First-principles data

LiNpCl$_6$ in R-3; r2SCAN+rVV10; E$_{form}$: -1.92 eV per atom
Tm$_3$O$_4$F in R-3m; HSE (remark: 4f levels left out); calculated band gap E$_g$: 6.17 eV
Cu4O3 in I41/amd; r²SCAN; magnetic moment: 0.00 Bohr magnetons per atom
Ir$_3$Al$_3$Si in R-3m, keeping the Co$_3$Al$_3$Si lattice; GGA-PBEsol; density of states within about 0.2 eV of the Fermi energy: 0.357 states/eV per atom; Hill shear modulus: 153.6 GPa; Young's modulus E in the Hill approximation: 411.1 GPa; elastic modulus C$_{11}$: 683.6 GPa; elastic modulus C$_{12}$: 340.7 GPa; elastic modulus C$_{13}$: 275.1 GPa